Calculated properties

According to HSE06 with spin-orbit coupling, BiSbTe3 in R3m, #160 has a ΔkW of the Weyl points nearest EF (HSE06) of 0.00 Å⁻¹ and a base-10 logarithm of the electron carrier concentration per cubic centimeter at room temperature, calculated with the HSE06 hybrid functional of 17.9.